PBE+rVV10L+U predicts that wurtzite ZnS (space group P63mc) has a unit cell volume of 76.34 Å³ and a number of atoms in the cell of 4. DFT-r2SCAN gives the Y-Tc-Ga compound Y2Tc3Ga (space group P6_3/mmc) a volume of the conventional unit cell (12 atoms) of 220.3 Å³ and a volume per atom of 18.36 Å³. PET-OMat-S (machine-learned potential) gives Ga5AlPBi5 (space group P3m1) a cell volume (12 atoms) of 378.2 Å³ and a volume per atom of 31.52 Å³. DFT-PBEsol gives TiVB2 (titanium vanadium boride) (space group P4/mmm) a volume of the unit cell of 41.40 Å³ and a number of formula units Z of 1. vdW-DF2 predicts that Sc3NiAl3Si2 (scandium nickel aluminum silicide) (space group P-62m) has a cell volume V (Z = 1) of 154.8 Å³. DFT-r2SCAN predicts that MgCdO2 (magnesium cadmium oxide) (space group P4/mmm) has a conventional cell volume of 46.53 Å³ and a number of formula units Z of 1. MACE-MPA-0 (machine-learned potential) predicts that wurtzite boron monophosphide has a unit-cell volume of 47.14 Å³ and a number of atoms in the cell of 4. r2SCAN+rVV10 gives Ba2BiAlS5 (barium bismuth aluminum sulfide) (space group Cmc2_1) a unit cell volume of 954.4 Å³ and a number of formula units Z of 4. DFT-r2SCAN predicts that BaSm2ZnO5 (barium samarium zinc oxide) (space group Pnma) has a unit cell volume (36 atoms) of 525.2 Å³. DFT-r2SCAN predicts that the Ca-La-Ru compound CaLa3Ru (space group Pmmm) has a unit cell volume (Z = 1) of 185.0 Å³. DFT (LDA) gives LiCrS2 (lithium chromium sulfide) (space group P-3m1) (remark: not the ground state) a unit cell volume (4 atoms) of 58.50 Å³. DFT-PBEsol predicts that Ga2AlSb3 (gallium aluminum antimonide) (space group Cm) has a unit-cell volume (Z = 4) of 691.8 Å³ and a volume per atom of 28.83 Å³. PBE+D3(BJ) predicts that TiPS3 (space group R-3) has a unit cell volume (hexagonal axes) of 544.3 Å³ and a number of formula units Z of 6. EAM (force field) predicts that Fe2PdNi9 (space group P4/mmm) has a unit cell volume of 136.7 Å³, a number of formula units Z of 1 and a volume per atom of 11.40 Å³. DFT-PBEsol gives the Mg-Fe-Pd-Pt compound MgFePdPt (space group Pmm2) a cell volume of 230.4 Å³, a number of formula units Z of 4 and a volume per atom of 14.40 Å³. PET-OMAD-S (machine-learned potential) predicts that SnPb3Se2Te2 (space group C2/m) has a volume of the conventional unit cell (Z = 2) of 484.5 Å³.